1. orthorhombic CaV2O5 [Pmmn]: r²SCAN+U ⟨μ_spin(V)⟩ including induced moments 1 μB
2. tetragonal LaNiRuP2 [I-4m2]: r2SCAN ⟨μ_spin(Ni)⟩ including induced moments 0.54 μB
3. monoclinic Na4CuO3 [Cc]: r²SCAN+U ⟨μ_spin(Cu)⟩ including induced moments 1 μB
4. cubic Rb2LiEuI6 [Fm-3m]: r²SCAN+U ⟨μ_spin(Eu)⟩ including induced moments 6.08 μB
5. cubic V6FeAl [Pm-3]: r2SCAN ⟨μ_spin(V)⟩ including induced moments 0.35 μB, ⟨μ_spin(Fe)⟩ including induced moments 1.46 μB
6. monoclinic MgCrF5 [P21/c]: r²SCAN+U ⟨μ_spin(Cr)⟩ including induced moments 3 μB
7. Sr4Y2Cu4Fe2O15 [Fmmm]: r2SCAN ⟨μ_spin(Cu)⟩ including induced moments 0.65 μB, ⟨μ_spin(Fe)⟩ including induced moments 3.72 μB
8. triclinic AgHg3Cl8 [P-1]: r²SCAN+rVV10 ⟨μ_spin(Ag)⟩ including induced moments 1 μB
9. Li3MoCl6 [P-31c]: r²SCAN+U ⟨μ_spin(Mo)⟩ including induced moments 3 μB
10. Sr2YMoO6 [C2/m]: r²SCAN+U ⟨μ_spin(Mo)⟩ including induced moments 1 μB
11. monoclinic BaSrVS4 [P21/m]: r2SCAN ⟨μ_spin(V)⟩ including induced moments 1 μB
12. orthorhombic RbFeF3 [Cmmm]: r²SCAN+U ⟨μ_spin(Fe)⟩ including induced moments 4 μB